Computed values

According to HSE06, Na<sub>2</sub>MgHfS<sub>4</sub> (space group P2/m) has a computed band gap of 2.24 eV.
At the HSE06 level, Na<sub>3</sub>AlBr<sub>6</sub> (space group Cmc2<sub>1</sub>) shows a computed band gap of 4.35 eV.
According to HSE06, Lu3GaInN5 (space group Imm2) has a computed band gap of 1.78 eV.
At the HSE06 level, Na<sub>6</sub>GaF<sub>12</sub> (space group R-3) shows a computed band gap of 3.15 eV.
According to HSE06, Ba<sub>2</sub>Te<sub>7</sub>O<sub>16</sub> (space group Cm) has a computed band gap of 4.09 eV.
According to HSE06, Ba<sub>2</sub>La<sub>2</sub>MgIr<sub>2</sub>O<sub>12</sub> (space group R-3) has a computed band gap of 2.10 eV.
According to HSE06, Sr<sub>3</sub>ReH<sub>7</sub> (space group P6<sub>3</sub>/mmc) has a computed band gap of 1.72 eV.
At the HSE06 level, CsYCuBr<sub>6</sub> (space group P1) shows a computed band gap of 1.93 eV.
According to r2SCAN+rVV10, a NbW<sub>2</sub>(100) slab (space group Cmmm) (d<sub>slab</sub> = 4.8 Å) has a computed band gap of 0.00 eV.
According to HSE06, Y2CTe (space group R-3m) has a computed band gap of 0.00 eV.
At the HSE06 level, Y<sub>2</sub>MnFeO<sub>6</sub> (space group P2<sub>1</sub>/c) shows a computed band gap of 2.27 eV.
At the HSE06 level, C10H14Cl2MnN2O2 (space group P-1) shows a computed band gap of 3.86 eV.
According to HSEsol, La<sub>3</sub>Al<sub>2</sub>In<sub>4</sub> (space group C2/m) has a computed band gap of 0.00 eV.
According to optB86b-vdW, Ta<sub>4</sub>InGeN<sub>2</sub> (space group P-6m2) has a computed band gap of 0.00 eV.
At the HSE06 level, Mn<sub>3</sub>O<sub>4</sub>F<sub>2</sub> (space group P2<sub>1</sub>/c) shows a computed band gap of 1.72 eV.
At the M11 level, cooperite (PtS) shows a computed band gap of 6.17 eV. Experimentally, it has an optical gap of 0.8 eV (298 K).